First-principles data

Q: What does r2SCAN give for trigonal K5P2Rb [P3m1]?
A: The unit cell volume is 286.8 Å³ and the number of formula units Z is 1.

Q: What does MACE-MPA-0 (machine-learned potential) give for trigonal lanthanum lutetium oxide [P3m1]?
A: The unit cell volume is 73.36 Å³ and the number of formula units Z is 1.

Task: estimate the PBEsol result for Al4PNSb2 [I-42m].
Answer: unit-cell volume (32 atoms) 665.0 Å³

Q: What does PBEsol give for orthorhombic NbO4Ru [Cmmm]?
A: The volume of the unit cell is 132.4 Å³ and the number of atoms in the cell is 12.

Task: estimate the BLYP result for LaHfSbO6 [P312].
Answer: cell volume V (Z = 1) 139.9 Å³

Task: estimate the r2SCAN result for ZnSbO3 [R3].
Answer: cell volume V (hexagonal axes) 355.8 Å³, number of formula units Z 6 and volume per atom 11.86 Å³

Q: What does HSE06 give for monoclinic CSi3 [C2/m]?
A: The cell volume is 237.8 Å³ and the number of formula units Z is 4.

Task: estimate the MACE-MPA-0 (machine-learned potential) result for ScMo2Ga4 [I4/mmm].
Answer: unit cell volume (14 atoms) 230.0 Å³

Task: estimate the PBE result for cubic Fe16Si7V6 [Fm-3m].
Answer: conventional cell volume 1354 Å³, number of atoms in the cell 116 and volume per atom 11.67 Å³

Task: estimate the r²SCAN+U result for Ge2MoO6 [C2/c].
Answer: volume of the conventional unit cell (Z = 4) 475.9 Å³

Q: What does r2SCAN give for Pd3Pt3Sn2Si [P-62m]?
A: The unit cell volume is 146.8 Å³ and the number of atoms in the cell is 9.

Q: What does r2SCAN give for tetragonal Mg3RhSc4 [P4/mmm]?
A: The unit cell volume (8 atoms) is 173.6 Å³.

Q: What does BLYP+D3(BJ) give for orthorhombic Al2AsGa2P3 [Cmm2]?
A: The cell volume V (16 atoms) is 338.4 Å³.

Q: What does r²SCAN+U give for monoclinic Ca7Mn8O23Sr [Pm]?
A: The unit cell volume is 425.1 Å³, the number of formula units Z is 1 and the volume per atom is 10.90 Å³.

Task: estimate the rev-vdW-DF2 result for altaite (lead(II) telluride).
Answer: conventional cell volume (8 atoms) 286.0 Å³

Q: What does CHGNet 0.3.0 (machine-learned potential) give for rhombohedral ordered Hf0.25Zr0.75O2 [R-3m]?
A: The unit cell volume (hexagonal axes, 36 atoms) is 405.4 Å³.